{"formula": "Cu16Hg8AuSi7Te24S8", "sg": "No. 1", "xc": "r²SCAN+rVV10", "remark": "with spin-orbit coupling", "energy above competing phases [meV/atom]": 66}
{"formula": "NaMg4Sn2", "sg": "No. 136", "xc": "r²SCAN", "energy above competing phases [meV/atom]": 65, "states at Fermi level [per eV per atom]": 0.24}
{"formula": "Ga19P7Se13", "sg": "Cm", "xc": "r²SCAN+rVV10", "energy above competing phases [meV/atom]": 23}
{"formula": "Cu27Pb2Sn24Sb4", "sg": "C2/m", "xc": "r²SCAN", "remark": "with spin-orbit coupling", "energy above competing phases [meV/atom]": 51}
{"formula": "Mg2Sc2O5", "sg": "No. 10", "xc": "r²SCAN", "energy above competing phases [meV/atom]": 61, "cohesive energy [eV/atom]": 6.26}
{"formula": "PbHfO3", "sg": "Pbam", "xc": "r²SCAN", "remark": "with spin-orbit coupling", "energy above competing phases [meV/atom]": 33}